Simulation summary

Experimentally, HfF4 (C2/c) has a cohesive energy of 5.97 eV per atom (heats of formation), a density of 7.13 g/cm³ (monoclinic) and a formation enthalpy of -461.4 kcal/mol, or -4.002 eV/atom (monoclinic, 298 K).
Task: estimate the r2SCAN result for HfF4 (C2/c).
Answer: energy above the hull (EAH) 6 meV per atom, E$_{coh}$ per atom 6.05 eV atom⁻¹, density 7.02 g/cm3 and E$_{form}$ (SOC) -4.065 eV atom⁻¹

Task: estimate the r2SCAN result for NbZn$_{2}$Ga (P4/mmm).
Answer: maximum ρλ over the transport axes 18.3 ×10⁻¹⁶ Ω m²

Experimentally, Mg3Al2Si3O12 (Ia-3d) has a bulk modulus of 175 GPa (garnet, adiabatic).
Q: What does optB88-vdW give for Mg3Al2Si3O12 (Ia-3d)?
A: The bulk elastic modulus is 164 GPa.

Task: estimate the r2SCAN result for BaMo2(PO4)3 (R-3c).
Answer: Curie temperature 97 K, magnetic transition temperature from mean-field theory (MFT) 125 K, θ$_{CW}$ 125 K and spin wave (SW) bandwidth W$_{SW}$ 44 meV

Task: estimate the r2SCAN+rVV10 result for a-AsTe (atomic ratio As:Te = 35:65).
Answer: density 5.487 g/cm3, average coordination number Z 2.487, bond length (mean) 2.691 Å and ΔE$_{f}$ 0.118 eV atom⁻¹

Task: estimate the CCSD(T) embedded in RPA+ result for Br migration by the interstitial mechanism in AlAs (zinc-blende, charge -1) (remark: not checked against measurements).
Answer: migration energy for three-dimensional diffusion 0.69 eV

Q: What does r2SCAN+rVV10 give for CaIn$_{2}$Te$_{4}$ (I422)?
A: The energy above the hull (EAH) is 65 meV per atom, the E$_{coh}$ per atom is 3.29 eV atom⁻¹, the density is 5.49 g/cm3 and the E$_{form}$ (SOC) is -0.780 eV atom⁻¹.

Q: What does r2SCAN+rVV10 with HSE06 band edges give for strontium nitride bromide (10-14) with a Zr$_{3}$Te(110) overlayer (remark: this method failed a lab check: a barrier's change between two metals on one substrate)?
A: The barrier height Φ$_{Bn}$ is 0.53 eV and the barrier height Φ$_{Bp}$ is 2.35 eV.

Q: What does r2SCAN+rVV10 with HSE06 band edges give for Si on Te's site in α-GeTe (R3m) (in the growth that favours it most) (remark: further charges may be stable)?
A: The E$_{form}$ (E$_{F}$ at midgap) is 0.98 eV.

Task: estimate the r2SCAN result for LaCo$_{4}$ (I4/mmm).
Answer: Im ε$_{inter}$ at ħω = 3 eV 14 and Im ε$_{inter}$ at ħω = 5 eV 7.7

Task: estimate the r2SCAN with HSE06 band edges result for Al replacing Mg in ordered Mg$_{0.5}$Zn$_{0.5}$S (Pmc2$_{1}$).
Answer: trap level E$_{t}$ − E$_{v}$ (0/+1) 3.82 eV, trap depth E$_{c}$ − E$_{t}$ (0/+1) 0.06 eV, trap level E$_{t}$ − E$_{v}$ (−1/0) 3.84 eV and trap depth E$_{c}$ − E$_{t}$ (−1/0) 0.05 eV

Q: What does r2SCAN+rVV10 with HSE06 band edges give for AgScSe$_{2}$(10-12) with a titanium monoboride (101) overlayer (remark: this method failed a lab check: a barrier's change between two metals on one substrate)?
A: The barrier height Φ$_{Bn}$ is 0.227 eV and the barrier height Φ$_{Bp}$ is 1.12 eV.

Task: estimate the PBEsol result for NaLiBe2Sb2 (P-3m1).
Answer: hole effective mass (harmonic mean over directions) 0.299 m₀, VRH shear modulus G 25.58 GPa, Hill Young's modulus E$_{H}$ 62.92 GPa, elastic stiffness constant C$_{11}$ 123.6 GPa and elastic stiffness constant C$_{12}$ 23.52 GPa

Task: estimate the r2SCAN result for YCuSi$_{2}$ (P2$_{1}$/m).
Answer: Y 4d PDOS per atom integrated over occupied states 2.3, occupied Y 4d band centre relative to E$_{F}$ -3.13 eV, Cu 3d PDOS per atom integrated over occupied states 9.7, occupied Cu 3d band centre relative to E$_{F}$ -4.57 eV, Si 3p PDOS per atom integrated over occupied states 3.0 and occupied Si 3p band centre relative to E$_{F}$ -4.17 eV

Task: estimate the r2SCAN + spin-orbit coupling result for p-type conduction in C$_{4}$H$_{5}$ON$_{2}$I (P-1).
Answer: absolute Seebeck coefficient S(T = 900 K) at doping level N = 1e+18 cm⁻³ 752 μV/K, absolute Seebeck coefficient S(T = 900 K) at doping level N = 1e+19 cm⁻³ 554 μV/K, absolute Seebeck coefficient S(T = 900 K) at doping level N = 1e+20 cm⁻³ 356 μV/K and absolute Seebeck coefficient S(T = 900 K) at doping level N = 1e+21 cm⁻³ 159 μV/K

Task: estimate the r2SCAN+rVV10 result for a nickel fluoride (110)/cubic zinc sulfide (110) junction.
Answer: work per unit area to separate the interface into two free surfaces 0.41 J/m², shortest nearest-neighbour distance across the interface 2.10 Å and potential step due to the interface dipole 0.20 eV

Task: estimate the r2SCAN result for Cu$_{2}$HgGeTeS$_{3}$ (Cm).
Answer: m$_{e}$* 0.09 m₀

Q: What does a learned potential, on a structure that the potential relaxed and DFT didn't give for SrAs (P4$_{1}$2$_{1}$2)?
A: The MLIP-relaxed volume (no DFT relaxation) is 31.69 Å3/atom, the MLFF formation energy E$_{form}$ of the MLFF-optimised structure without DFT re-optimisation is -1.152 eV atom⁻¹ and the energy relative to competing phases from a machine-learning potential, on a geometry optimized with the potential but not with DFT is 101 meV per atom.

Q: What does r2SCAN+rVV10 give for Sn$_{2}$Te$_{3}$ (P-3m1)?
A: The lowest zone-center optical phonon frequency (negative if imaginary) is 37.89 cm-1.

Task: estimate the r2SCAN+rVV10 result for C22H19CuN3O5S (P1).
Answer: C 2p PDOS per atom integrated over occupied states 2.7, occupied C 2p band centre relative to the VBM -5.34 eV, O 2p PDOS per atom integrated over occupied states 4.8, occupied O 2p band centre relative to the VBM -3.68 eV, S 3p PDOS per atom integrated over occupied states 1.5 and occupied S 3p band centre relative to the VBM -7.05 eV

Task: estimate the r2SCAN+rVV10 result for the BaPrCuS$_{3}$ (011) surface (Cmcm).
Answer: γ$_{surf}$ 0.71 J/m²

Task: estimate the r2SCAN result for CrPd$_{6}$Au$_{5}$ (Immm).
Answer: avg. Bader charge (Cr) 1.07 e, avg. Bader charge (Pd) -0.04 e and avg. Bader charge (Au) -0.17 e

Task: estimate the r2SCAN+rVV10 result for Tl$_{3}$IClF (P2$_{1}$/m).
Answer: formation energy per atom -1.27 eV atom⁻¹

Q: What does r2SCAN give for W2RuIr9 (P4/mmm)?
A: The bulk modulus of elasticity is 356 GPa.